{"formula": "Mg3BiAs2P", "sg": "Cm", "xc": "r²SCAN+rVV10", "total magnetic moment [μB per formula unit]": 0.00}
{"formula": "Cs2Te2O5", "sg": "#38", "xc": "HSE06", "total magnetic moment [μB per formula unit]": 0.00}
{"formula": "TiNbO4", "sg": "#119", "xc": "PBEsol", "total magnetic moment [μB per formula unit]": 0.60}
{"formula": "RhFe3", "sg": "Pmmn", "xc": "HSEsol", "remark": "doubtful: it relaxed to a cell whose proportions differ from the given one's by over 8%; another spin order may be lower", "total magnetic moment [μB per formula unit]": 10.24}
{"formula": "ZnIn4SnN6", "sg": "#4", "xc": "r²SCAN+rVV10", "total magnetic moment [μB per formula unit]": 0.00}
{"formula": "Ta5Fe", "sg": "#123", "xc": "HSE12s", "remark": "doubtful: it relaxed to a cell whose proportions differ from the given one's by over 8%; other calculations of this phase find no net moment", "total magnetic moment [μB per formula unit]": 2.50}
{"formula": "Sr6Cr2Rh3O15", "sg": "#155", "xc": "r2SCAN", "remark": "another spin order may be lower", "total magnetic moment [μB per formula unit]": 3.02}
{"formula": "Ti8Nb2CrSb5", "sg": "#97", "xc": "r2SCAN", "total magnetic moment [μB per formula unit]": 0.00}
{"formula": "TaNb2MoCo8", "sg": "#156", "xc": "AM05", "remark": "another spin order may be lower", "total magnetic moment [μB per formula unit]": 5.95}
{"formula": "Pt2PdNi6", "sg": "P42/mnm", "xc": "PBEsol+SOC", "total magnetic moment [μB per formula unit]": 4.86}
{"formula": "tetragonal dimanganese antimonide", "xc": "PBEsol", "remark": "not the ground state", "total magnetic moment [μB per formula unit]": 4.87}
{"formula": "Ca6Sn5Si7O30", "sg": "P-1", "xc": "r²SCANh", "total magnetic moment [μB per formula unit]": 0.00}